- InCu5Te4 (P1): r2SCAN+rVV10 enthalpy of formation -0.11 eV/atom
- K2ScV3F12 (R-3m): r2SCAN+U enthalpy of formation -3.35 eV/atom
- ZrHfCN (I-4m2): r²SCAN enthalpy of formation -1.58 eV/atom
- EuLi2GeS4 (I-42m): r2SCAN0 enthalpy of formation -1.48 eV/atom
- Ir12Y2Si7 (P-3): r²SCAN enthalpy of formation -0.91 eV/atom
- Ni4Pd4Cu (I4/mmm): r²SCAN enthalpy of formation 0.02 eV/atom
- Sn2Cd2AsP3 (C2): HSE06 enthalpy of formation -0.18 eV/atom
- C7H4N2F2 (P-1): r2SCAN+rVV10 enthalpy of formation -0.22 eV/atom
- Pu2CaTl3Te6 (C2/m): r2SCAN+rVV10 enthalpy of formation -1.05 eV/atom
- Rb3TlBr4 (I4/mmm): r2SCAN+rVV10 enthalpy of formation -1.72 eV/atom
- Pd6ScSb (P4/mmm): r²SCAN enthalpy of formation -0.62 eV/atom
- AuCuAgI2Br2 (Ama2): r2SCAN-L (remark: doubtful: it includes the strain energy of another functional's geometry) enthalpy of formation -0.30 eV/atom